[r2SCAN meta-GGA] La3Sc7Ir4 (space group C2/m): minimum Sc–Ir interatomic distance = 2.70 Å, minimum La–Ir interatomic distance = 3.09 Å
[r2SCAN meta-GGA] GaMo2C MAX phase (space group P6_3/mmc): minimum Mo–C interatomic distance = 2.11 Å, minimum Mo–Ga interatomic distance = 2.75 Å